| formula | space group | system | functional | remark | result |
|---|---|---|---|---|---|
| SnHfO3 | No. 160 | under biaxial strain of -1.5% in the (0001) plane | mBEEF | - | E(ε) − E(0) 6.565 meV atom⁻¹; mean biaxial stress (tension positive) -4.619 GPa |
| Sr2NiTeO6 | No. 87 | - | HSE06 | - | high-frequency relative permittivity 3.80; optical index n 1.95; birefringence 0.016; below-gap reflectance 0.104; electronic contribution to the polarizability 14.3 Å³ per formula unit |
| A-type lanthanum oxide | - | complex of substitutional nitrogen on the oxygen site and an oxygen monovacancy (N_O–V_O) | r2SCAN | the host may rearrange around N_O–v_O(+8); N_O–v_O(+8) may not be converged; N_O–v_O(+7) has rearranged away from the named sites; N_O–v_O(+7) may not be converged; a level of N_O–v_O may be missing | (7+/8+) defect level above the top of the valence band -0.39 eV |
| Au8Zn2Sn | No. 12 | - | r2SCAN | - | ratio of absorption cross-section to particle volume for a small sphere suspended in water at wavelengths of 400 to 700 nm 18 μm²/μm³; ratio of absorption cross-section to particle volume for a small sphere suspended in water at wavelengths of 700 to 1350 nm 2.6 μm²/μm³ |
| AgPSe4 | No. 15 | - | r2SCAN+rVV10 | - | hole effective mass at 5° from the normal to the bc plane 0.43 m_e; hole eff. mass (b direction) 0.47 m_e; hole effective mass at 5° from the c axis 1.8 m_e |
| Li3Cr2TiSe6 | No. 12 | - | r2SCAN | - | Ti quadrupolar coupling magnitude 39.7 MHz; maximum titanium nuclear quadrupole resonance (NQR) frequency 8.50 MHz |
| ZnInSbTe | No. 160 | temperature: 300, mass of: Sb, mass: 74.9 | Boltzmann equation in r2SCAN+rVV10, with Sb's mass set to 74.9 | - | average lattice thermal conductivity at 300 K (BTE, r2SCAN) with the atomic mass of one element changed 7.76 W/(m·K); r2SCAN Boltzmann-transport lattice thermal conductivity κl along the best-conducting direction at 300 K after mass substitution on one element 7.79 W/(m·K); smallest principal component of the lattice thermal conductivity tensor at 300 K from the Boltzmann transport equation with r²SCAN and a modified mass for one element 7.74 W/(m·K); ratio of maximum to minimum directional lattice thermal conductivity at 300 K from the Boltzmann transport equation with r2SCAN and an altered atomic mass for one element 1.01; isotopically pure average lattice thermal conductivity at 300 K (r2SCAN, BTE, one element's mass changed) 7.88 W/(m·K); average frequency-normalised phonon broadening at 300 K from Boltzmann transport in r2SCAN with a modified mass for one element 1.62 % |
| Sc6C3Se2 | No. 12 | - | r2SCAN | - | C46 9.7 GPa |
| C4H14I6N2Pb | No. 14 | - | r2SCAN+rVV10 | - | me*[010] 0.33 m_e; effective mass of electrons along the crystallographic c axis 0.33 m_e; electron effective mass perpendicular to the bc plane 27 m_e |
| Mn3Ge5 | No. 118 | - | r2SCAN | - | normalized volume derivative of the magnetic moment, (V/M)(dM/dV) 1.84; hydrostatic bulk modulus 69.3 GPa |
| TiFeCoGa | No. 216 | (110) surface plane, d_slab = 4.1 Å | PBEsol | - | near-Fermi-level density of states (DOS, window half-width ≈ 0.2 eV) 1.056 states/eV per atom; spin polarization near EF -56.78 %; largest atomic spin magnetic moment 1.229 Bohr magnetons |
| Ti2WZn | No. 225 | - | r2SCAN | - | ratio of absorption cross-section to particle volume for a small sphere suspended in water at wavelengths of 400 to 700 nm 12 μm²/μm³; ratio of absorption cross-section to particle volume for a small sphere suspended in water at wavelengths of 700 to 1350 nm 3.0 μm²/μm³ |